First-principles data

We ran r2SCAN+rVV10 on P4/mmm FeNi(001) on Fm-3m TaN(100) and found that its separation work is 3.03 J m-2, its shortest interatomic distance across the interface is 2.17 Å and its Φ(FeNi) − Φ(TaN) is 1.39 eV.
When BaO-terminated BaZrO3(001) covered by Cu(111) is calculated with r2SCAN+rVV10 (remark: this method failed a lab check: a work of adhesion's change between two substrates), the ideal work of separation (W_sep) is 0.840 J m-2, the interfacial work of adhesion (bounded above by 2γ of the metal) is 0.842 J m-2 and the wetting angle θ is 123 degrees.
When tetragonal Sn(101) on a cubic K(110) substrate is calculated with r2SCAN+rVV10, the separation work is 0.973 J m-2, the shortest interatomic distance across the interface is 3.47 Å and the Φ(Sn) − Φ(K) is 1.77 eV.
We ran r2SCAN+rVV10 on Fm-3m NaI(100) on F-43m ScAuSn(110), fit 3 and found that its separation work is 0.448 J m-2, its shortest interatomic distance across the interface is 2.97 Å and its interface dipole is -0.804 eV.
When cubic CoAl(110) on a hexagonal PdTe(10-10) substrate is calculated with r2SCAN+rVV10, the separation work is 2.35 J m-2, the shortest interatomic distance across the interface is 2.42 Å and the Φ(CoAl) − Φ(PdTe) is 0.0199 eV.
When rhombohedral GaGeTe(0001) on a monoclinic Zn3Mo2O9(001) substrate is calculated with r2SCAN+rVV10, the separation work is 0.336 J m-2, the shortest interatomic distance across the interface is 3.02 Å and the interface dipole is -0.650 eV.
When I4/mmm ZrAl3(001) on Pnma PbCl2(100) is calculated with r2SCAN+rVV10 (remark: this method failed a lab check: work of separation), the separation work is 0.94 J m-2.
When P63mc BeO(0001)B on Fm-3m Li2O(111), fit 2 is calculated with r2SCAN+rVV10, the separation work is 1.83 J m-2, the shortest interatomic distance across the interface is 1.52 Å and the interface dipole is 1.02 eV.
We ran r2SCAN+rVV10 on cubic NaBr(100) on an orthorhombic CuSbS2(001) substrate and found that its separation work is 0.257 J m-2, its shortest interatomic distance across the interface is 2.80 Å and its interface dipole is -0.417 eV.
We ran r2SCAN+rVV10 on P-4m2 AlGaAs2(001) [zincblende (100)] on I-42d SiO2(001) and found that its separation work is 0.740 J m-2, its shortest interatomic distance across the interface is 1.80 Å and its interface dipole is -1.72 eV.
When rhombohedral SrSn2As2(0001) on a hexagonal Hf(0001) substrate is calculated with r2SCAN+rVV10, the separation work is 1.55 J m-2, the shortest interatomic distance across the interface is 2.87 Å and the Φ(SrSn2As2) − Φ(Hf) is -0.895 eV.
When tetragonal La2BiO2(101) on a monoclinic ZrO2(110) substrate is calculated with r2SCAN+rVV10 (remark: this method failed a lab check: work of separation), the separation work is 1.50 J m-2.